DFT (r2SCAN) gives SrSm2FeS5 in I4/mcm a conventional cell volume (36 atoms) of 796.0 Å³.